Computed values

| Formula | Space group | Method | Result |
|---|---|---|---|
| Hf2NiGe2 | C2/m | r2SCAN | number of electrons in occupied 5d states per Hf atom 3.2; hafnium 5d band centre (filled states only, Fermi level at zero) -2.66 eV; number of electrons in occupied 3d states per Ni atom 8.9; nickel 3d band centre (filled states only, Fermi level at zero) -2.56 eV; number of electrons in occupied 4s states per Ge atom 1.3; germanium 4s band centre (filled states only, Fermi level at zero) -9.76 eV |
| cesium lanthanum actinium sulfide (Cs3La2AcS6) | C2/m, No. 12 | r2SCAN+rVV10 | number of electrons in occupied 5p states per Cs atom 6.0; normalized first moment of the occupied Cs 5p projected density of states about the VBM -7.48 eV; number of electrons in occupied 5d states per La atom 1.7; number of electrons in occupied 4f states per La atom 0.2; normalized first moment of the occupied La 4f projected density of states about the VBM -0.44 eV; number of electrons in occupied 6d states per Ac atom 1.8 |
| Cr4GaAl | P4/mmm | r2SCAN | number of electrons in occupied 3p states per Al atom 2.4; aluminum 3p band centre (filled states only, Fermi level at zero) -3.79 eV |
| MgTiCuIn intermetallic | P4mm, No. 99 | r2SCAN | number of electrons in occupied 5p states per In atom 2.7; indium 5p band centre (filled states only, Fermi level at zero) -3.16 eV |
| cerium zinc germanide (Ce2Zn6Ge3) | P-62m, No. 189 | r2SCAN | number of electrons in occupied 4s states per Ge atom 1.5; germanium 4s band centre (filled states only, Fermi level at zero) -9.28 eV; number of electrons in occupied 4p states per Ge atom 3.6; germanium 4p band centre (filled states only, Fermi level at zero) -3.26 eV |
| K3NaOs2O8 | P-3m1 | r2SCAN | number of electrons in occupied 3p states per K atom 6.0; normalized first moment of the occupied K 3p projected density of states about the VBM -13.90 eV; number of electrons in occupied 5d states per Os atom 5.1; normalized first moment of the occupied Os 5d projected density of states about the VBM -6.13 eV; number of electrons in occupied 2p states per O atom 4.9; normalized first moment of the occupied O 2p projected density of states about the VBM -4.60 eV |
| Pd7InAs2Te2 | I4/mmm | r2SCAN | number of electrons in occupied 5p states per Te atom 4.1; tellurium 5p band centre (filled states only, Fermi level at zero) -3.35 eV |
| Ca3Ag2Ga9 intermetallic | Immm, No. 71 | r2SCAN | number of electrons in occupied 4d states per Ag atom 9.7; silver 4d band centre (filled states only, Fermi level at zero) -5.58 eV; number of electrons in occupied 4s states per Ga atom 1.1; gallium 4s band centre (filled states only, Fermi level at zero) -6.76 eV; number of electrons in occupied 4p states per Ga atom 2.4; gallium 4p band centre (filled states only, Fermi level at zero) -3.32 eV |
| Sc5TiIr6 intermetallic | Immm, No. 71 | r2SCAN | number of electrons in occupied 3d states per Sc atom 1.9; scandium 3d band centre (filled states only, Fermi level at zero) -3.32 eV; number of electrons in occupied 3d states per Ti atom 2.7; titanium 3d band centre (filled states only, Fermi level at zero) -3.28 eV; number of electrons in occupied 5d states per Ir atom 8.1; iridium 5d band centre (filled states only, Fermi level at zero) -3.44 eV |
| Y6Ge3S14 | P3 | r2SCAN | number of electrons in occupied 4d states per Y atom 1.7; number of electrons in occupied 4s states per Ge atom 1.4; normalized first moment of the occupied Ge 4s projected density of states about the VBM -8.94 eV; number of electrons in occupied 4p states per Ge atom 2.1; number of electrons in occupied 3p states per S atom 4.7; normalized first moment of the occupied S 3p projected density of states about the VBM -3.14 eV |
| Ba3AsOCl | P21/m | r2SCAN+rVV10 | number of electrons in occupied 2p states per O atom 5.3; normalized first moment of the occupied O 2p projected density of states about the VBM -2.11 eV; number of electrons in occupied 3p states per Cl atom 5.7; normalized first moment of the occupied Cl 3p projected density of states about the VBM -4.52 eV |
| ScFe5Ga7 intermetallic | Imm2, No. 44 | r2SCAN | number of electrons in occupied 3d states per Sc atom 1.9; scandium 3d band centre (filled states only, Fermi level at zero) -2.09 eV; number of electrons in occupied 3d states per Fe atom 6.8; iron 3d band centre (filled states only, Fermi level at zero) -2.59 eV; number of electrons in occupied 4s states per Ga atom 1.1; gallium 4s band centre (filled states only, Fermi level at zero) -6.93 eV |